Simulation summary

Crystal	Space group	System	Theory	Remark	Result
PS₂ScSe₂	P-1	-	r2SCAN+rVV10	-	formation energy relative to the convex hull 3 meV atom⁻¹; cohesive energy 4.20 eV atom⁻¹; crystallographic density Dx 3.56 g cm⁻³
Pt5AlP	P4/mmm	-	rSCAN	-	near-Fermi-level density of states (DOS, window half-width ≈ 0.2 eV) 0.136 states/eV per atom
S₂V₃	I4/mmm	-	r2SCAN+rVV10	-	mean atoms-in-molecules (AIM) charge on V 0.73 e; mean atoms-in-molecules (AIM) charge on S -1.09 e
AuTiZr₂	P4/mmm	+1.6% (100) biaxial strain, out-of-plane dimension fixed	hybrid DFT (HSE06)	-	minimum optical phonon frequency ω_min at the Γ point (imaginary modes negative) 83.56 cm^-1
BBe₂F₂KO₃	R32	-	DFT (r2SCAN)	-	main Raman peak position 347 cm^-1; percentage of the total Raman spectral area in the strongest line 34; Raman efficiency of the strongest peak 6.8 ×10⁻⁹ per cm per sr; spectrally integrated Raman efficiency (all bands) 20 ×10⁻⁹ per cm per sr; Tr(ε∞)/3 2.15
S₂Sc₂Se	Immm	-	DFT (r2SCAN)	-	formation energy relative to the convex hull 13 meV atom⁻¹; cohesive energy 5.41 eV atom⁻¹; crystallographic density Dx 3.39 g cm⁻³
Mg₀.₁₁₄Zn₀.₈₈₆Te	P6₃mc	chemically disordered alloy	hybrid DFT (HSE06)	-	calculated band gap in the presence of spin-orbit coupling 2.13 eV; calculated band gap bowing parameter 0.62 eV
BBa₂Ir₂Si₂	C2/m	-	DFT (r2SCAN)	-	bulk modulus 67 GPa
alpha-F₂HK	I4/mcm	-	DFT (r2SCAN)	-	electron DOS effective mass 0.58 m_0; effective density of states at the conduction band edge at 300 K 1.1e+19 cm^-3; CB1–CB2 separation 2.72 eV; hole effective mass 6.5 m_0; density-of-states mass md* for holes 10 m_0; hole effective density of states (Nv) at 300 K 8.1e+20 cm^-3
Ba3La4O9	R3	-	MACE-MPA-0 (machine-learned potential)	-	shear modulus (VRH average) 29.92 GPa; polycrystalline Young's modulus (Hill) 80.31 GPa; elastic stiffness constant C11 137.8 GPa; elastic stiffness constant C12 74.74 GPa; elastic stiffness constant C13 47.45 GPa; elastic stiffness constant C33 148.8 GPa
Mn₂ScSi₂Y	P4mm	-	DFT (r2SCAN)	-	electron occupation of the 4d subshell per yttrium atom 2.3; barycentre of the filled part of the Y 4d band referenced to the Fermi energy -2.25 eV; electron occupation of the 3d subshell per scandium atom 1.8; barycentre of the filled part of the Sc 3d band referenced to the Fermi energy -1.76 eV; electron occupation of the 3d subshell per manganese atom 5.6; barycentre of the filled part of the Mn 3d band referenced to the Fermi energy -3.15 eV
CdZnTe2	P-4m2	-	DFT (r2SCAN)	-	Fröhlich polaron binding energy Ep (hole) 12 meV; Fröhlich binding energy for electrons 6 meV
Hg₂I₂PbS₂	P4/mbm	-	r2SCAN+rVV10	-	stiffness matrix element C11 47.6 GPa; stiffness matrix element C12 28.6 GPa; stiffness matrix element C13 27.3 GPa; stiffness matrix element C33 40.6 GPa; stiffness matrix element C44 17.1 GPa; stiffness matrix element C66 15.4 GPa
Sr3MgIr8	R3m	-	DFT (r2SCAN)	-	real part of the dielectric function at 633 nm -16; imaginary relative permittivity (2nk) at 633 nm 33
CsCu₃K₂Sb₂	R-3m	neutral K_Cs center, supercell of 32 atoms	r2SCAN-L	-	calculated width of the largest electronic gap close to EF 0.929 eV; calculated occupied-unoccupied gap 0.929 eV
IrNiSn₄	P4/mmm	-	AM05	-	calculated bandgap energy 0.00 eV
BiCuGe2S6	C2/c	-	r2SCAN + SOC	-	magnitude of the valence-band spin splitting 0.00 meV; VB spin-splitting coefficient α 0.00 eV Å; conduction-band spin splitting 0.00 meV; linear spin-splitting coefficient of the conduction band 0.00 eV Å
AgCsMgTe₂	I-4m2	uniaxial [100] strain of +3%	PET-OMat-S (machine-learned potential)	-	cell volume per atom 35.3 Å³ per atom
S_Si substitutional defect at the Si(001)/C49-TiSi₂(010) interface	-	1.69×10¹⁴ cm⁻²	hybrid DFT (HSE06)	a nearly equal site gives another shift; an idealized interface; the same calculation in r2SCAN failed its lab check	n-type Schottky barrier height 0.50 eV; Schottky barrier height for holes 0.65 eV
AgSbSnTe₃	P2₁/m	-	r2SCAN+rVV10	-	∂Eg/∂p -19.6 meV/GPa; calculated bandgap volume deformation potential αV 0.57 eV; calculated direct band gap deformation potential ∂Eg,dir/∂ln V 3.96 eV; modulus of hydrostatic compression 28.9 GPa
BrCs₂I₄Tl₃	C2/m	-	DFT (r2SCAN)	-	effective mass of electrons 1.08 m_0
Tb7FeI12	R-3	-	hybrid DFT (HSE06)	4f levels left out	calculated bandgap energy 0.41 eV
Bi₃In₅S₁₂	C2/m	S_Bi center, Wyckoff 4i, x = 0.32, y = 0, z = 0.77, growth conditions giving the defect its lowest formation energy	r2SCAN with HSE06 band edges	further charges may be stable	E_form at the VBM (q = +1) -0.05 eV; E_form at the VBM (q = -1) 2.47 eV
tetragonal NbPd₃ (001) deposited on trigonal CaMg₂N₂ (10-11)	-	-	r2SCAN+rVV10 with HSE06 band edges	this method failed a lab check: a barrier's change between two metals on one substrate	Schottky barrier to the conduction band 1.43 eV; Schottky barrier to the valence band 1.88 eV